Computed values

* Fe₃At₈ (No. 12): r2SCAN+rVV10 average QTAIM charge of Fe 0.89 e, average QTAIM charge of At -0.34 e
* Ba₂Zn₂O₂TeSe (No. 156), temp. 300 K: DFT (r2SCAN) wavenumber below which modes carry 50% of the heat in a polycrystal with 100 nm grains 57 cm^-1, wavenumber below which modes carry 90% of the heat in a polycrystal with 100 nm grains 135 cm^-1
* Ac3Al2CrO9 (P-3m1): hybrid DFT (HSE06) theoretical bandgap 4.8 eV
* TaO (Pm-3m), (221) surface: DFT-PBEsol work function φ 3.8 eV